First-principles data

According to r²SCAN+rVV10, monoclinic nickel phosphorus triselenide (NiPSe$_{3}$) [C2/m] has a vibrational free energy (50 K) of 35 meV/atom, a vibrational free energy (100 K) of 32 meV/atom, a vibrational free energy (200 K) of 13 meV/atom, a vibrational free energy (298 K) of -16 meV/atom, a vibrational free energy (600 K) of -146 meV/atom and a vibrational free energy (1000 K) of -377 meV/atom.
At the r2SCAN meta-GGA level, cubic intermetallic Mg$_{3}$V$_{2}$Al$_{18}$ [Fd$\bar{3}$m] shows a vibrational free energy (50 K) of 45 meV/atom, a vibrational free energy (100 K) of 43 meV/atom, a vibrational free energy (200 K) of 32 meV/atom, a vibrational free energy (298 K) of 12 meV/atom, a vibrational free energy (600 K) of -92 meV/atom and a vibrational free energy (1000 K) of -288 meV/atom.